Simulation summary

InGa2NSb2 (No. 156); PET-OMat-S (machine-learned potential); cell volume V: 152.8 Å³; number of atoms in the cell: 6; volume per atom: 25.46 Å³
molybdenum diiodide (MoI2) (No. 64); revPBE (remark: it relaxed far from the starting structure); cell volume V: 3378 Å³; number of formula units Z: 24
Mg4Au3Ga (P4/mmm); SevenNet-l3i5 (machine-learned potential); cell volume V: 146.7 Å³; number of formula units Z: 1; volume per atom: 18.34 Å³
Na3Fr2Br5 (No. 12); HSE; cell volume V (Z = 2): 738.1 Å³
orthorhombic TiNiSi (Pnma); PET-OMat-S (machine-learned potential); cell volume V (12 atoms): 158.2 Å³
CaIn2P2 (P63/mmc); r²SCAN; cell volume V (10 atoms): 248.1 Å³
Sn2CuPd (No. 164); GGA-PBE; cell volume V (4 atoms): 81.20 Å³; volume per atom: 20.30 Å³
Ge2Sn (No. 141); PET-OMat-S (machine-learned potential); cell volume V: 336.3 Å³; number of formula units Z: 4